With r2SCAN+rVV10, we obtain for CuGeSe3 (space group No. 12) an energy above the hull (EAH) of 62 meV/atom, an E_coh per atom of 3.48 eV per atom, a density of states at the Fermi level of 0.42 per eV per atom, an unrenormalized Sommerfeld coefficient γ_0 of 4.90 mJ/(mol K²) and a crystallographic density D_x of 5.40 g/cm³.